- WRuN2 in P3m1: MS-PBEl V/N 11.3 A^3/atom
- Mg2Au6Al in P4_2/mnm: r2SCAN meta-GGA DOS(EF) 0.20 per eV per atom
- CsLiThF6 in P312: r2SCAN meta-GGA conduction-band density-of-states effective mass 0.71 m0, CB effective density of states at 300 K 1.5e+19 cm⁻³, ΔE to next CB 0.43 eV, hole mass 5.9 m0, DOS effective mass m*_DOS (holes) 7.7 m0, 300 K effective density of valence-band states NV 5.3e+20 cm⁻³
- VMo2Si3C6 in P3m1, [1-100] axis strained by +3%, remaining dimensions unchanged: SevenNet-0 (machine-learned potential) E_strain 8.507 meV per atom, tension-positive uniaxial stress 8.024 GPa
- praseodymium monosilicide (PrSi) in Pnma: r2SCAN meta-GGA electron–phonon coupling constant λ 0.40, relative contribution of the three lowest phonon branches to λ 20 %, Tc (superconducting, no 4f moments) 0.29 K, SC transition temperature including gap anisotropy in the absence of 4f moments 0.35 K, McMillan superconducting critical temperature in the absence of 4f moments 0.34 K, superconducting Tc^AD with 4f magnetism ignored 0.34 K
- PtAu2Zn3 in C2/c: r2SCAN meta-GGA Drude plasma frequency 6.68 eV, vF,rms 9.51 ×10⁵ m/s, ρ·λ 11.1 ×10⁻¹⁶ Ω m², minimum unscreened plasma frequency 6.03 eV, maximum plasma energy ħω_p 7.11 eV, figure of merit ρλ along the optimal transport axis 10.1 ×10⁻¹⁶ Ω m²
- BaSrZn2SiSn in P3m1: r2SCAN meta-GGA lattice parameter along the a axis 4.486 Å, c-axis lattice parameter 9.542 Å, theoretical density 5.019 g/cm3, mean nearest-neighbour (NN) spacing 2.874 Å, shortest interatomic contact 2.590 Å
- G-phase MnAl12 (310), top layer Al, then 2 Al: r2SCAN meta-GGA specific surface energy 1.16 J m-2
- Sr6Co5O15 in C2: HSE06 hybrid DFT max abs(m) in Co atomic spheres 1.00 Bohr magnetons
- CaBi2O4 in C2/m, La on Ca's site: r2SCAN with HSE06 band edges donor level (1+/0) above Ev 2.90 eV, donor level (1+/0) below Ec 0.02 eV
- NiCrSbO6 in P4_2nm: r2SCAN+U separation of the two highest valence bands in the VBM spin channel 0.00 eV
- MgAl10O16 in R3m, uniaxial strain ε = +0.8% along [1-100]: PET-OMAD-S (machine-learned potential) V/N 9.4 A^3/atom